Calculated properties

## Pd3In (Pm-3m), +0.8% uniaxial strain along [111]
PBEsol+DMFT results
electronic specific heat coefficient: 4.760 mJ/(mol K²)

## TiCo5 (F-43m), +0.75% isotropic strain within the (001) plane
PBEsol+DMFT results
electronic specific heat coefficient: 83.04 mJ/(mol K²)

## VNi2Si3 (P-4m2)
PBEsol+DMFT results
electronic specific heat coefficient: 13.848 mJ/(mol K²)

## Fe3As (P6_3/mmc)
PBEsol+DMFT results
electronic specific heat coefficient: 149.88 mJ/(mol K²)